Calculated properties

Cu2IrO5 in C2/c
functional: r²SCAN
cell volume: 330.6 Å³
number of formula units Z: 4

MgPd2As in Fm-3m
functional: r²SCAN
cell volume: 249.9 Å³
number of atoms in the cell: 16

Al3As2Sb in P3m1
functional: PET-OMat-S (machine-learned potential)
cell volume: 154.1 Å³
number of formula units Z: 1

SnSi11 in C2
functional: MACE-MPA-0 (machine-learned potential)
cell volume: 518.4 Å³
number of atoms in the cell: 24

ordered Cd0.5Zn0.5O in P-4m2
functional: PBE
cell volume: 116.2 Å³
number of atoms in the cell: 8
volume per atom: 14.52 Å³

K3Ca(AsO4)2 in C2/m
functional: r²SCAN
cell volume: 444.4 Å³
number of atoms in the cell: 28

Y3AlO6 in Cm
functional: MACE-MPA-0 (machine-learned potential)
cell volume: 298.1 Å³
number of formula units Z: 2

Ti4GaGeN2 in P-6m2
functional: r²SCAN+D3(BJ)-ATM
cell volume: 101.5 Å³
number of atoms in the cell: 8

Ba3MnAsF5 in P4/nmm
functional: r²SCAN+U
cell volume: 416.8 Å³
number of formula units Z: 2

RbKLi2Se2 in P4mm
functional: PBEsol+D3(BJ)-ATM
cell volume: 140.1 Å³
number of formula units Z: 1

Ti2NiZn5 in I4/mmm
functional: PBEsol
cell volume: 217.9 Å³
number of atoms in the cell: 16
volume per atom: 13.62 Å³

CdZn3S2Te2 in Cmm2
functional: r²SCAN
cell volume: 404.3 Å³
number of atoms in the cell: 16

Ga2Al3O8 in C2/m
functional: HSE06
cell volume: 252.6 Å³
number of formula units Z: 2

CsCl-type MgAu
functional: PBEsol
cell volume (2 atoms): 34.50 Å³

Hf4ZrBN4 in I4/m
functional: vdW-DF2
cell volume (20 atoms): 258.7 Å³
volume per atom: 12.94 Å³

wurtzite cadmium selenide
functional: r²SCAN
cell volume: 115.5 Å³
number of formula units Z: 2
volume per atom: 28.86 Å³

TaZr2W2Mo in Amm2
functional: LDA
cell volume: 206.3 Å³
number of formula units Z: 2
volume per atom: 17.19 Å³

CdHgOSe in Pca21
functional: MACE-MPA-0 (machine-learned potential)
cell volume (Z = 4): 361.7 Å³

KLaBaF6 in P3
functional: r²SCAN
remark: doubtful
cell volume (9 atoms): 147.1 Å³

Ni3PdGe4 in Pm
functional: PBEsol
cell volume: 110.6 Å³
number of formula units Z: 1

Pb3SnTe3S in P4/mmm
functional: PBE
cell volume (8 atoms): 265.1 Å³

spinel zirconium(IV) nitride
functional: PBE
cell volume (Z = 8): 768.9 Å³

CuAu-ordered Ga2AsP in P-4m2
functional: GFN1-xTB (tight binding)
cell volume: 92.70 Å³
number of formula units Z: 1

TiV2CN2 in P-3m1
functional: PET-OMAD-S (machine-learned potential)
cell volume (Z = 1): 53.09 Å³

Mn8Zn in I4/mmm
functional: PET-OMat-S (machine-learned potential)
cell volume: 206.9 Å³
number of formula units Z: 2

In4AsPSb2 in Cm
functional: r²SCAN
cell volume: 494.7 Å³
number of atoms in the cell: 16

Hf2Cu2GeSiAs2 in P-4m2
functional: r²SCAN
cell volume: 128.8 Å³
number of formula units Z: 1
volume per atom: 16.10 Å³

La2Pt2Bi in P4/mbm
functional: r²SCAN
cell volume (Z = 2): 255.2 Å³
volume per atom: 25.52 Å³

CsTlIn2ICl3 in Pm
functional: PET-OMat-S (machine-learned potential)
remark: doubtful: it relaxed to a cell whose proportions differ from the given one's by over 8%
cell volume (Z = 1): 331.9 Å³

Sc5Sb2As2S in Imm2
functional: r²SCAN
cell volume: 441.0 Å³
number of atoms in the cell: 20

Pt2AgSn in Fm-3m
functional: r²SCAN
cell volume: 270.9 Å³
number of atoms in the cell: 16
volume per atom: 16.93 Å³

Sn3Si4C3 in Cm
functional: r²SCAN
cell volume (20 atoms): 328.9 Å³